Simulation summary

Bi1 In1 Ni1 Pd3 (space group P3m1, no. 156) by DFT (PBEsol) -> volume of the unit cell 99.24 Å³, number of atoms in the cell 6
B4 Hg1 Mo5 (space group Pmmm, no. 47) by r2SCAN meta-GGA -> unit cell volume 119.9 Å³, number of atoms in the cell 10